First-principles data

When Ga2SiS in No. 122 is calculated with Boltzmann equation in r2SCAN, the off-diagonal share of the lattice thermal conductivity at room temperature from r2SCAN Boltzmann transport is 1.45 %, the κph anisotropy ratio (max/min, 300 K, r2SCAN-BTE) is 1.04, the lowest principal lattice thermal conductivity at room temperature from the phonon Boltzmann equation with r2SCAN force constants is 12.85 W/(m·K), the mean fractional phonon linewidth at room temperature from r²SCAN Boltzmann transport calculations is 1.46 %, the average lattice thermal conductivity at room temperature from the Boltzmann transport equation with r2SCAN is 13.03 W/(m·K) and the mean phonon thermal conductivity κph at room temperature and 20 nm grain size calculated with the r2SCAN functional is 2.73 W/(m·K).